DFT results

| Compound | Space group | Method | Remark | Result |
|---|---|---|---|---|
| tetragonal Mg$_{2}$BeZnSe$_{4}$ | I-42m, tetragonal | mBEEF | - | cell volume (16 atoms) 366.2 Å³ |
| tausonite (SrTiO$_{3}$) | - | GGA-PBEsol | - | unit-cell volume (Z = 1) 59.27 Å³ |
| rhombohedral InAl$_{4}$N$_{2}$P$_{3}$ | R3m, rhombohedral | r²SCAN | - | unit cell volume (hexagonal axes, 30 atoms) 517.5 Å³ |
| monoclinic Mn$_{3}$Cu$_{2}$AuSn$_{2}$ | Pm, monoclinic | MACE-MPA-0 (machine-learned potential) | - | unit-cell volume (8 atoms) 127.1 Å³; volume per atom 15.89 Å³ |
| AlB2-type UB$_{2}$ | - | SCAN | - | cell volume V (3 atoms) 31.98 Å³ |
| rhombohedral KLi$_{2}$Cu$_{3}$As$_{2}$ | R-3m, rhombohedral | r2SCAN+rVV10 | - | conventional cell volume (hexagonal axes, Z = 3) 423.6 Å³ |
| tetragonal CuInGa$_{4}$Se$_{8}$ | P-42m, tetragonal | PET-OMAD-S (machine-learned potential) | - | unit cell volume (Z = 1) 335.1 Å³ |
| sylvanite AgAuTe$_{4}$ | - | HSE | - | unit cell volume 354.0 Å³; number of atoms in the cell 12; volume per atom 29.50 Å³ |
| trigonal Sc$_{2}$Ir$_{3}$Al | P-3m1, trigonal | r²SCAN | - | volume of the conventional unit cell (Z = 1) 92.88 Å³ |
| tetragonal Tl$_{2}$Ag$_{2}$TiS$_{4}$ | I-42m, tetragonal | r2SCAN+rVV10 | - | unit cell volume (18 atoms) 511.0 Å³ |
| Ge4STeSe2 | Pm | rev-vdW-DF2 | - | cell volume 201.1 Å³; number of formula units Z 1; volume per atom 25.14 Å³ |
| Hf8Al3GaS2 | P1 | PET-OMAD-S (machine-learned potential) | doubtful: it relaxed to a cell whose proportions differ from the given one's by over 8% | unit cell volume 261.7 Å³; number of atoms in the cell 14 |